With HSE06 + spin-orbit coupling, we obtain for p-type conduction in stannite CuZn2GaS4 a S at carrier concentration 1e+18 cm⁻³ and T = 900 K of 756 μV K⁻¹, a S at carrier concentration 1e+19 cm⁻³ and T = 900 K of 558 μV K⁻¹, a S at carrier concentration 1e+20 cm⁻³ and T = 900 K of 362 μV K⁻¹ and a S at carrier concentration 1e+21 cm⁻³ and T = 900 K of 178 μV K⁻¹.
With HSE06 + spin-orbit coupling, we obtain for p-type conduction in RhGa3 (space group P4_2/mnm, No. 136) a S at carrier concentration 1e+18 cm⁻³ and T = 900 K of -3 μV K⁻¹, a S at carrier concentration 1e+19 cm⁻³ and T = 900 K of -3 μV K⁻¹, a S at carrier concentration 1e+20 cm⁻³ and T = 900 K of -1 μV K⁻¹ and a S at carrier concentration 1e+21 cm⁻³ and T = 900 K of 11 μV K⁻¹.